First-principles data

| formula | symmetry | method | result |
|---|---|---|---|
| ScAg2BO4 | I-4 | HSE06+BSE | binding energy Eb of the lowest-energy direct exciton 0.466 eV; EX (lowest bright state) 2.396 eV |
| RbScSe2 | R-3m | HSE06+BSE | binding energy Eb of the lowest-energy direct exciton 0.441 eV |